Y2InSn3 (space group Cmmm) by r²SCAN => ρλ along the worst axis 19.2 ×10⁻¹⁶ Ω m²
W2Rh5Pt5 (space group C2/m) by r²SCAN => ρλ along the worst axis 17.2 ×10⁻¹⁶ Ω m²